DFT results

r2SCAN+rVV10 run on BaTa3Se6 (space group P63/mcm) finished: absorptive part of the interband relative permittivity at 3 eV = 7.4, absorptive part of the interband relative permittivity at 5 eV = 10
DFT-r2SCAN run on TmAgSn (space group P-62m) finished: absorptive part of the interband relative permittivity at 3 eV = 19, absorptive part of the interband relative permittivity at 5 eV = 7.0
DFT-r2SCAN run on SrCu5Zn7 (space group Imm2) finished: absorptive part of the interband relative permittivity at 3 eV = 8.7, absorptive part of the interband relative permittivity at 5 eV = 4.7
DFT-r2SCAN run on La2Pt5Cu5 (space group Pmmm) finished: absorptive part of the interband relative permittivity at 0.5 eV = 39, absorptive part of the interband relative permittivity at 0.75 eV = 31, absorptive part of the interband relative permittivity at 1 eV = 34, absorptive part of the interband relative permittivity at 1.25 eV = 30, absorptive part of the interband relative permittivity at 1.5 eV = 30, absorptive part of the interband relative permittivity at 2 eV = 25
DFT-r2SCAN run on CaSc2Zn9 (space group R-3m) finished: absorptive part of the interband relative permittivity at 0.5 eV = 94, absorptive part of the interband relative permittivity at 0.75 eV = 60, absorptive part of the interband relative permittivity at 1 eV = 34, absorptive part of the interband relative permittivity at 1.25 eV = 24, absorptive part of the interband relative permittivity at 1.5 eV = 18, absorptive part of the interband relative permittivity at 2 eV = 8.7
DFT-r2SCAN run on La4Au2N (space group Cmce) finished: absorptive part of the interband relative permittivity at 3 eV = 5.4, absorptive part of the interband relative permittivity at 5 eV = 6.9
DFT-r2SCAN run on terbium trialuminide (TbAl3) (space group R-3m) finished: absorptive part of the interband relative permittivity at 0.5 eV = 58, absorptive part of the interband relative permittivity at 0.75 eV = 33, absorptive part of the interband relative permittivity at 1 eV = 29, absorptive part of the interband relative permittivity at 1.25 eV = 31, absorptive part of the interband relative permittivity at 1.5 eV = 32, absorptive part of the interband relative permittivity at 2 eV = 27
r2SCAN+rVV10 run on La8As3Te4Se (space group R-3m) finished: absorptive part of the interband relative permittivity at 0.5 eV = 21, absorptive part of the interband relative permittivity at 0.75 eV = 20, absorptive part of the interband relative permittivity at 1 eV = 6.0, absorptive part of the interband relative permittivity at 1.25 eV = 2.7, absorptive part of the interband relative permittivity at 1.5 eV = 1.6, absorptive part of the interband relative permittivity at 2 eV = 1.8
r2SCAN+rVV10 run on La6P5Se (space group C2/m) finished: absorptive part of the interband relative permittivity at 3 eV = 6.4, absorptive part of the interband relative permittivity at 5 eV = 7.3
DFT-r2SCAN run on Ca2PtAs2 (space group C2/m) finished: absorptive part of the interband relative permittivity at 0.5 eV = 7.4, absorptive part of the interband relative permittivity at 0.75 eV = 11, absorptive part of the interband relative permittivity at 1 eV = 12, absorptive part of the interband relative permittivity at 1.25 eV = 13, absorptive part of the interband relative permittivity at 1.5 eV = 12, absorptive part of the interband relative permittivity at 2 eV = 12
DFT-r2SCAN run on BaCa2Au6 (space group Immm) finished: absorptive part of the interband relative permittivity at 3 eV = 8.2, absorptive part of the interband relative permittivity at 5 eV = 5.8
DFT-r2SCAN run on Ti5Ru4Ag (space group P4/mmm) finished: absorptive part of the interband relative permittivity at 0.5 eV = 55, absorptive part of the interband relative permittivity at 0.75 eV = 32, absorptive part of the interband relative permittivity at 1 eV = 25, absorptive part of the interband relative permittivity at 1.25 eV = 25, absorptive part of the interband relative permittivity at 1.5 eV = 24, absorptive part of the interband relative permittivity at 2 eV = 30
DFT-r2SCAN run on BaAu2ZnIn (space group I-4m2) finished: absorptive part of the interband relative permittivity at 0.5 eV = 47, absorptive part of the interband relative permittivity at 0.75 eV = 27, absorptive part of the interband relative permittivity at 1 eV = 25, absorptive part of the interband relative permittivity at 1.25 eV = 30, absorptive part of the interband relative permittivity at 1.5 eV = 24, absorptive part of the interband relative permittivity at 2 eV = 17
DFT-r2SCAN run on Ba2RhCuZn6 (space group Fm-3m) finished: absorptive part of the interband relative permittivity at 0.5 eV = 37, absorptive part of the interband relative permittivity at 0.75 eV = 43, absorptive part of the interband relative permittivity at 1 eV = 14, absorptive part of the interband relative permittivity at 1.25 eV = 9.2, absorptive part of the interband relative permittivity at 1.5 eV = 12, absorptive part of the interband relative permittivity at 2 eV = 15
DFT-r2SCAN run on Ca2MgPd2Ga5 (space group P4/mbm) finished: absorptive part of the interband relative permittivity at 3 eV = 8.9, absorptive part of the interband relative permittivity at 5 eV = 6.1
DFT-r2SCAN run on Pt5InP (space group P4/mmm) finished: absorptive part of the interband relative permittivity at 3 eV = 15, absorptive part of the interband relative permittivity at 5 eV = 7.3
DFT-r2SCAN run on Ta2Rh2Au (space group P4/mbm) finished: absorptive part of the interband relative permittivity at 3 eV = 20, absorptive part of the interband relative permittivity at 5 eV = 16
r2SCAN+rVV10 run on Ag3Br2Cl2 (space group P-1) finished: absorptive part of the interband relative permittivity at 0.5 eV = 22, absorptive part of the interband relative permittivity at 0.75 eV = 24, absorptive part of the interband relative permittivity at 1 eV = 6.6, absorptive part of the interband relative permittivity at 1.25 eV = 0.98, absorptive part of the interband relative permittivity at 1.5 eV = 0.83, absorptive part of the interband relative permittivity at 2 eV = 0.25
DFT-r2SCAN run on Y3BiS2 (space group P-3m1) finished: absorptive part of the interband relative permittivity at 3 eV = 6.5, absorptive part of the interband relative permittivity at 5 eV = 6.3
DFT-r2SCAN run on Fe4CoGa2 (space group R-3m) finished: absorptive part of the interband relative permittivity at 3 eV = 11, absorptive part of the interband relative permittivity at 5 eV = 7.0
r2SCAN+rVV10 run on YAg2Sn3Se6 (space group C2/m) finished: absorptive part of the interband relative permittivity at 0.5 eV = 22, absorptive part of the interband relative permittivity at 0.75 eV = 8.5, absorptive part of the interband relative permittivity at 1 eV = 2.3, absorptive part of the interband relative permittivity at 1.25 eV = 2.7, absorptive part of the interband relative permittivity at 1.5 eV = 4.1, absorptive part of the interband relative permittivity at 2 eV = 7.6
DFT-r2SCAN run on Mg6PdCu (space group I4/mmm) finished: absorptive part of the interband relative permittivity at 0.5 eV = 43, absorptive part of the interband relative permittivity at 0.75 eV = 36, absorptive part of the interband relative permittivity at 1 eV = 29, absorptive part of the interband relative permittivity at 1.25 eV = 38, absorptive part of the interband relative permittivity at 1.5 eV = 34, absorptive part of the interband relative permittivity at 2 eV = 16
DFT-r2SCAN run on Ca2Au2Sn (space group Immm) finished: absorptive part of the interband relative permittivity at 0.5 eV = 19, absorptive part of the interband relative permittivity at 0.75 eV = 21, absorptive part of the interband relative permittivity at 1 eV = 50, absorptive part of the interband relative permittivity at 1.25 eV = 57, absorptive part of the interband relative permittivity at 1.5 eV = 29, absorptive part of the interband relative permittivity at 2 eV = 14
DFT-r2SCAN run on Ca3Y3Si4 (space group Amm2) finished: absorptive part of the interband relative permittivity at 3 eV = 12, absorptive part of the interband relative permittivity at 5 eV = 7.8